Simulation summary

Compound; Symmetry; Method; Remark; Net moment per formula unit [μB]
tetragonal CrFeTeO6; P-421m; r2SCAN+U; -; 0.00
orthorhombic CuSr4O5; Pmmn; DFT-r2SCAN; -; 0.00
orthorhombic SnHfO4; Cmmm; DFT-r2SCAN; -; 0.00
rhombohedral In2Mg3B2; R-3m; DFT-r2SCAN; -; 0.00
TiCrAs; P-62m; DFT-r2SCAN; -; 2.09
Cs4CeY3S8; R-3m; r2SCAN+rVV10; -; 1.00
orthorhombic Co3Rh3Mo2; Amm2; DFT-r2SCAN; other calculations of this phase find no net moment; 2.87
SrY2BiSe6; Pc; DFT-r2SCAN; -; 0.00